At the r2SCAN meta-GGA level, TiHf2C2 (C2/m) shows a unit-cell volume of 280.4 Å³ and a number of atoms in the cell of 20.

At the vdW-DF3-opt2 level, NaKCsSb (P-3m1) shows a unit-cell volume of 322.6 Å³ and a number of formula units Z of 2.

According to PET-OMAD-S (machine-learned potential), ScAlN2 (R3m) has a unit-cell volume (hexagonal axes) of 147.9 Å³ and a number of formula units Z of 3.

At the DFT (PBEsol) level, NbTaN2 (P-3m1) shows a unit-cell volume of 83.43 Å³ and a number of atoms in the cell of 8.